[DFT-PBE] L12 TiPt3 (space group Pm-3m): unit cell volume (Z = 1) = 61.52 Å³
[r²SCAN+rVV10] chalcopyrite GaAgTe2: volume of the conventional unit cell (16 atoms) = 482.4 Å³
[N12] SnGa3IrScY2Ge (space group Pm): cell volume (9 atoms) = 171.9 Å³
[DFT (LDA)] B2 GaRu: cell volume V (2 atoms) = 26.20 Å³, volume per atom = 13.10 Å³
[DFT-HSE06] V2SiO4 (space group Fd-3m): volume of the unit cell = 555.0 Å³, number of atoms in the cell = 56
[DFT-PBEsol] PbGe3Se2Te2 (space group Cm): conventional cell volume = 412.3 Å³, number of atoms in the cell = 16
[DFT-PBEsol] Al4PdNiMn2 (space group Pmmm): volume of the unit cell = 204.0 Å³, number of atoms in the cell = 16, volume per atom = 12.75 Å³
[AM05] Ag2MgSiTe4 (space group I-4): conventional cell volume (16 atoms) = 491.3 Å³
[DFT-r2SCAN] SiS2 (space group P3221): volume of the conventional unit cell (Z = 3) = 195.2 Å³
[rev-vdW-DF2] ThNI (space group P4/nmm): unit cell volume (Z = 2) = 155.6 Å³, volume per atom = 25.94 Å³
[DFT-PBEsol] CuV4Te8 (space group F-43m): unit cell volume (Z = 4) = 1236 Å³
[r²SCAN+SOC] ordered In0.5Al0.5P0.75As0.25 (space group Cmm2): volume of the conventional unit cell (16 atoms) = 376.9 Å³
[r²SCAN+rVV10] NaFeBr4 (space group P212121): unit cell volume (Z = 4) = 715.2 Å³
[DFT-HSE06] Cu2Ba (space group Cmmm): unit cell volume (6 atoms) = 154.6 Å³
[DFT-r2SCAN] TiNpUO6 (space group Pc): unit cell volume (Z = 2) = 225.2 Å³, volume per atom = 12.51 Å³
[DFT-r2SCAN] BaSO4 (space group I41/amd): volume of the unit cell (24 atoms) = 346.1 Å³, volume per atom = 14.42 Å³